formula; symmetry; theory; result; observed
triclinic CuAlBr3Cl; P1; r2SCAN+rVV10; "energy above the hull (EAH) 14 meV atom⁻¹; energy of cohesion 3.35 eV atom⁻¹; ρ_calc 3.78 g/cm³"; -
monoclinic Ag2CuNiF6; P21/c; r2SCAN+U; "energy above the hull (EAH) 4 meV atom⁻¹; ρ_calc 6.14 g/cm³"; -
monoclinic K2V(CO3)(PO4); P21/m; r2SCAN+U; "energy above the hull (EAH) 28 meV atom⁻¹; ρ_calc 2.62 g/cm³"; -
monoclinic SrCa8Ag2; C2/m; r²SCAN; "energy above the hull (EAH) 89 meV atom⁻¹; energy of cohesion 2.24 eV atom⁻¹; ρ_calc 2.44 g/cm³"; -
β-Be3N2; -; r²SCAN; "energy above the hull (EAH) 31 meV atom⁻¹; energy of cohesion 5.38 eV atom⁻¹; ρ_calc 2.70 g/cm³"; density = 2.71 g/cm³ (β, hexagonal, theoretical (X-ray) density)
orthorhombic SrCa2ZnSe4; Cmcm; r2SCAN+rVV10; "energy above the hull (EAH) 68 meV atom⁻¹; energy of cohesion 4.26 eV atom⁻¹; ρ_calc 4.40 g/cm³"; -
LiMn3Ti2O10; P1; r2SCAN+U; "energy above the hull (EAH) 78 meV atom⁻¹; ρ_calc 3.98 g/cm³"; -
triclinic PbSi7P10; P1; r²SCAN; "energy above the hull (EAH) 0.0 meV atom⁻¹; energy of cohesion 4.03 eV atom⁻¹; ρ_calc 3.20 g/cm³; formation enthalpy with spin-orbit coupling -0.166 eV atom⁻¹"; -
monoclinic TlBe2F5; C2/c; r²SCAN; "energy above the hull (EAH) 3 meV atom⁻¹; energy of cohesion 4.89 eV atom⁻¹; ρ_calc 4.61 g/cm³; formation enthalpy with spin-orbit coupling -3.105 eV atom⁻¹"; -
triclinic RbIn2TiBr6; P-1; r2SCAN+U+rVV10; "energy above the hull (EAH) 47 meV atom⁻¹; ρ_calc 4.04 g/cm³"; -
Cs2PdI2Br2; Pmm2; r2SCAN+rVV10; "energy above the hull (EAH) 54 meV atom⁻¹; energy of cohesion 2.94 eV atom⁻¹; ρ_calc 4.18 g/cm³; formation enthalpy with spin-orbit coupling -1.232 eV atom⁻¹"; -
monoclinic Rb3InOS2; C2/m; r2SCAN+rVV10; "energy above the hull (EAH) 28 meV atom⁻¹; energy of cohesion 3.41 eV atom⁻¹; ρ_calc 3.65 g/cm³"; -
Bi5Al3Cl12; R-3c; r2SCAN+rVV10; "energy above the hull (EAH) 16 meV atom⁻¹; energy of cohesion 3.33 eV atom⁻¹; ρ_calc 4.33 g/cm³; formation enthalpy with spin-orbit coupling -1.353 eV atom⁻¹"; -
rhombohedral AgNi(SO4)2; R-3; r²SCAN; "energy above the hull (EAH) 56 meV atom⁻¹; energy of cohesion 4.17 eV atom⁻¹; ρ_calc 4.36 g/cm³"; -
tetragonal Cs2CoI5; I4mm; r2SCAN+U+rVV10; "energy above the hull (EAH) 97 meV atom⁻¹; ρ_calc 4.44 g/cm³; formation enthalpy with spin-orbit coupling -0.940 eV atom⁻¹"; -
trigonal LiTl3Mn2Cl8; P-3m1; r2SCAN+U+rVV10; "energy above the hull (EAH) 79 meV atom⁻¹; ρ_calc 4.43 g/cm³; formation enthalpy with spin-orbit coupling -1.398 eV atom⁻¹"; -